DFT results

formula; space group; theory; result
cubic NaAg3HfTe4; P-43m; HSE06; unit cell volume (Z = 1) 297.9 Å³
Ag2InSn; P-6m2; LDA; cell volume (4 atoms) 79.93 Å³
trigonal PbSi3C2Ge2; P3m1; rev-vdW-DF2; volume of the conventional unit cell (8 atoms) 132.9 Å³
Ta3W2Sb2; I4/mmm; r²SCAN; unit cell volume (Z = 2) 285.2 Å³
CoPtNi2Si4; I4mm; HISS; unit-cell volume (16 atoms) 187.1 Å³
tetragonal LiCaN; P42/mmc; HSE06; "cell volume V 91.44 Å³; number of atoms in the cell 6"
Co; Im-3m; MEAM (force field); "unit-cell volume 22.14 Å³; number of atoms in the cell 2"
NaLiBi2O6; R32; SevenNet-0+D3(BJ) (machine-learned potential); unit cell volume (hexagonal axes, 30 atoms) 389.3 Å³
TiV3O6; R3; PET-OMat-S (machine-learned potential); unit cell volume (hexagonal axes, Z = 3) 324.4 Å³
monoclinic MgV2O6; C2/m; SevenNet-0 (machine-learned potential); "unit cell volume (18 atoms) 251.7 Å³; volume per atom 13.98 Å³"
rhombohedral LaScIn2O6; R-3; r²SCAN; "cell volume (hexagonal axes) 454.4 Å³; number of formula units Z 3"
orthorhombic CaVO3; Pnma; r²SCAN+U; conventional cell volume (20 atoms) 276.4 Å³